Simulation summary

Rb2Al2SnSi (P4mm); r2SCAN meta-GGA; EFG V_zz (Si) -2.00 ×10²¹ V/m²; (V_xx − V_yy)/V_zz at the Si site 0.00
WFeSn (F-43m); r2SCAN meta-GGA; E_g (r2SCAN, no SOC) 0.40 eV
anatase titanium dioxide (I41/amd), H_i-Mg_Ti pair; r2SCAN meta-GGA (remark: the host may rearrange around Mg_Ti–H_i(+1)); trap level E_t − E_v (+/-) 0.22 eV
BaCrSbO6 (P312); r2SCAN+U; hole effective mass in the ab plane 6.2 m0; m_h* along c 7.2 m0
amorphous In68Ga32 oxide; r2SCAN with HSE06's shift (remark: a learned potential made the glass); refractive index at a wavelength of 633 nm 2.077
FeNiB (Ima2); r2SCAN meta-GGA; elastic stiffness constant C44 100 GPa; elastic stiffness constant C55 144 GPa; elastic stiffness constant C66 119 GPa
Ag4HgF12 (Immm); r2SCAN meta-GGA; average volume per atom 16.2 Å³ per atom
Bi2InO4Cl (P4/mmm); r2SCAN meta-GGA; average QTAIM charge of Bi 1.88 e; average QTAIM charge of In 2.02 e; average QTAIM charge of O -1.25 e; average QTAIM charge of Cl -0.78 e
Mg3Sc4Cu (P4/mmm), Mg_Sc⁰ defect (13-fold site), 32-atom supercell, referenced to the pure elements; HSE06 hybrid DFT (remark: doubtful: it includes the strain energy of another functional's geometry); E_form 0.23 eV
Te2Se (P63mc); HSE06 + spin-orbit coupling; 300 K thermoelectric power (TEP) without doping -127 μV K⁻¹; 600 K thermoelectric power (TEP) without doping -74 μV K⁻¹; 900 K thermoelectric power (TEP) without doping -55 μV K⁻¹
ScMnCoSi2 (I-4m2); r2SCAN meta-GGA; minimum Si–Si interatomic distance 2.31 angstrom; Co–Si nearest-neighbor distance 2.33 angstrom; Mn–Si nearest-neighbor distance 2.33 angstrom; Sc–Si nearest-neighbor distance 2.89 angstrom
NaAcTc2O8 (I-4); r2SCAN shifted to the HSE06 gap; calculated offset of the absorption onset above the band gap 0.28 eV; direct optical absorption onset E_onset at 10 μm⁻¹ 1.92 eV; absorption coefficient at 589 nm from direct transitions 0.83 per μm; ideal solar cell efficiency η (thickness L = 0.5 μm, direct absorption) 18.2 %
C6H13ClN2 (Cmc21), P = 1 GPa; HSE06+D3(BJ) (remark: without LO-TO splitting); highest optical phonon frequency at Γ 3201 cm-1
PbH3Br (Cmc21); rVV10 (remark: doubtful); hole effective mass m_h* harmonically averaged over directions 1.005 m0
MgRh2In2 (Imma); r2SCAN meta-GGA; average QTAIM atomic volume of Mg 6.1 Å³; average QTAIM atomic volume of Rh 22.9 Å³; average QTAIM atomic volume of In 21.0 Å³
NiGeO3 (R3c), on the lattice of NiSnO3; DFT (PBEsol); min. optical phonon freq. at Γ (imag. as negative) 136.3 cm-1
Al8SiO14 (Pmc21); r2SCAN meta-GGA; static relative permittivity 6.3
Ca2Al3Si (R-3m); r2SCAN meta-GGA; average QTAIM atomic volume of Ca 14.2 Å³; average QTAIM atomic volume of Al 20.7 Å³; average QTAIM atomic volume of Si 30.5 Å³
CaRuSi2 (P21/m); r2SCAN meta-GGA; imaginary part of the dielectric constant due to interband transitions at 0.5 eV 38; imaginary part of the dielectric constant due to interband transitions at 0.75 eV 26; imaginary part of the dielectric constant due to interband transitions at 1 eV 18; imaginary part of the dielectric constant due to interband transitions at 1.25 eV 14; imaginary part of the dielectric constant due to interband transitions at 1.5 eV 12; imaginary part of the dielectric constant due to interband transitions at 2 eV 12
GdCu4Tl (F-43m); HSE06 hybrid DFT; calculated E_g 0.14 eV
Ca2AlAsO6 (P21/c); DD-r2SCANH with spin-orbit coupling; lowest direct band-to-band transition energy minus band gap in DD-r2SCANH 0.00 eV
SrZrSi3O9 (P-6c2); r2SCAN meta-GGA; root mean square atomic displacement (Sr, ∥ c, 298 K) 0.117 angstrom; √⟨u_⊥c²⟩ of Sr at 298 K 0.097 angstrom; root mean square atomic displacement (Zr, ∥ c, 298 K) 0.062 angstrom; √⟨u_⊥c²⟩ of Zr at 298 K 0.072 angstrom; root mean square atomic displacement (Si, ∥ c, 298 K) 0.070 angstrom; √⟨u_⊥c²⟩ of Si at 298 K 0.067 angstrom
Ca3ZrRh4 (P4/mmm); r2SCAN meta-GGA; imaginary part of the dielectric constant due to interband transitions at 3 eV 8.0; imaginary part of the dielectric constant due to interband transitions at 5 eV 8.7
FeNi7 (Fm-3m); r2SCAN meta-GGA; plasma frequency 6.57 eV; √⟨v_F²⟩ 4.53 ×10⁵ m/s; interconnect figure of merit ρλ 6.77 ×10⁻¹⁶ Ω m²; transport spin polarisation 55 %